Computed values

crystal & space group & theory & result \\
\hline
BaCo₂In₉ & P6/mmm & DFT-r2SCAN & unscreened free-carrier plasma energy ħω_p 2.82 eV; unscreened plasma energy (minimum over polarisation directions) 2.58 eV; energy of the lowest plasmon mode 11.62 eV; plasmonic quality factor −ε1/ε2 at 633 nm 0.06; solar energy absorption of an opaque layer 38 %; T_vis of a 10 nm film 16 % \\
BaCu2As2 & P4/nmm & DFT-r2SCAN & unscreened free-carrier plasma energy ħω_p 4.35 eV; unscreened plasma energy (minimum over polarisation directions) 2.29 eV; energy of the lowest plasmon mode 12.91 eV; solar energy absorption of an opaque layer 51 %; T_vis of a 10 nm film 55 %; hyperbolic window width 0.11 eV \\